1. PbFCl-type NdSF: r2SCAN (remark: doubtful: the cell isn't fully relaxed) unit cell volume 107.4 Å³, number of atoms in the cell 6
2. MgCuPBr (space group R3m): LDA unit cell volume (hexagonal axes) 234.0 Å³, number of formula units Z 3
3. K₂Mn₃Br₂Cl₆ (space group R3̄m): r2SCAN+U+rVV10 conventional cell volume (hexagonal axes) 1064 Å³, number of atoms in the cell 39
4. CsMnCl₄ (space group P4/mmm): r2SCAN+U+rVV10 cell volume V 177.4 Å³, number of atoms in the cell 6
5. K₂Sb₂ZrS₆ (space group P3̄): MACE-MPA-0 (machine-learned potential) volume of the unit cell (11 atoms) 310.9 Å³
6. YTiIr2 (space group P4/mmm): r2SCAN+D3(BJ) unit cell volume (Z = 1) 67.96 Å³, volume per atom 16.99 Å³
7. SrCa₂Cd₃Se₆ (space group C2): MS-B86bl unit-cell volume 627.9 Å³, number of formula units Z 2
8. Pt2RhIn (space group P4/mmm): r2SCAN cell volume V (4 atoms) 63.24 Å³
9. Mo₂SSe₃ (space group Pmn2₁): rev-vdW-DF2 unit cell volume 238.9 Å³, number of formula units Z 2
10. KScSeTe (space group R3m): r2SCAN cell volume (hexagonal axes) 350.5 Å³, number of formula units Z 3, volume per atom 29.21 Å³
11. Mg4Ga3B6 (space group R-3m): r2SCAN unit cell volume (hexagonal axes) 471.1 Å³, number of formula units Z 3
12. delta-AuSn (space group P63/mmc): rev-vdW-DF2 unit cell volume 93.56 Å³, number of formula units Z 2, volume per atom 23.39 Å³
13. Ag5FBr4 (space group I4/mmm): PBEsol unit-cell volume (20 atoms) 452.5 Å³
14. Cu₃AlGa₂Te₆ (space group P31m): PET-OMat-S (machine-learned potential) cell volume V (12 atoms) 340.4 Å³
15. Co₃Ir (space group Pm3̄m): PBEsol cell volume V 44.74 Å³, number of formula units Z 1
16. RbRu₂O₆ (space group Fd3̄m): r2SCAN unit cell volume (72 atoms) 1022 Å³
17. Sn₃GeSi₂ (space group Imm2): PBE unit cell volume 343.2 Å³, number of formula units Z 2
18. BaScIrO6 (space group P312): SevenNet-l3i5 (machine-learned potential) volume of the unit cell (Z = 1) 145.9 Å³, volume per atom 16.21 Å³
19. TlO (space group I4/mmm): PBEsol+D3 cell volume (Z = 4) 157.0 Å³, volume per atom 19.62 Å³
20. Ag₈Fe (space group I4/mmm): r2SCAN (remark: not the ground state) cell volume (Z = 2) 304.4 Å³, volume per atom 16.91 Å³
21. SrMn3As3 (space group P63/m): r2SCAN volume of the conventional unit cell 289.1 Å³, number of atoms in the cell 14
22. Hf₂Ni₂Sn (space group P3m1): r2SCAN volume of the unit cell (Z = 1) 89.00 Å³
23. Cd4S3Te (space group Amm2): PBE cell volume 455.3 Å³, number of atoms in the cell 16, volume per atom 28.46 Å³
24. RbSnGaF6 (space group P1): PBEsol unit cell volume (Z = 1) 149.2 Å³
25. Ca₂FeO₃Cl (space group P4/nmm): r2SCAN+U unit cell volume (Z = 2) 201.9 Å³
26. Bi₂SSeCl₂ (space group Cm): rVV10 cell volume V 351.8 Å³, number of formula units Z 2
27. VS2 (space group P-3m1): LDA conventional cell volume 46.30 Å³, number of atoms in the cell 3
28. C₆H₂₃N₃NiO₇Te (space group P1̄): rVV10 cell volume V (82 atoms) 716.0 Å³, volume per atom 8.732 Å³
29. 6R-CaSi2 (space group R-3m): r2SCAN cell volume V (hexagonal axes) 393.5 Å³, number of atoms in the cell 18
30. Sc₂Se₃ (space group P2₁/m): PBEsol unit cell volume 237.3 Å³, number of formula units Z 2
31. Zn₃Ga (space group P1̄): HISS unit-cell volume (Z = 1) 63.36 Å³, volume per atom 15.84 Å³
32. FrTlLu₂Se₄ (space group P6̄m2): HSEsol unit cell volume (Z = 1) 232.1 Å³